Calculated properties

1. ZnHgTe2 (C2/m): PBEsol+D3(BJ) unit-cell volume 441.9 Å³, number of formula units Z 4
2. Ni3CoFe2 (Cmmm): DFT-r2SCAN unit-cell volume (12 atoms) 132.1 Å³, volume per atom 11.01 Å³
3. TiMnLaSrO6 (P1): r²SCAN+U unit-cell volume (20 atoms) 241.8 Å³
4. RbSc2F7 (Cmmm): r²SCAN+rVV10 unit-cell volume (20 atoms) 282.4 Å³
5. Al3W4B4 (Immm): r²SCAN+rVV10 unit-cell volume (22 atoms) 251.0 Å³
6. PdTiGe (Pnma): DFT-r2SCAN unit-cell volume 186.0 Å³, number of atoms in the cell 12, volume per atom 15.50 Å³
7. L12 Pt3Cr (Pm-3m): DFT-PBEsol unit-cell volume 57.54 Å³, number of atoms in the cell 4
8. parawollastonite-type cadmium metasilicate: optB88-vdW unit-cell volume 777.0 Å³, number of formula units Z 12